First-principles data

Rb3TlCl4 (R-3m) / r²SCAN+rVV10 / volume: 34.3 Å³ per atom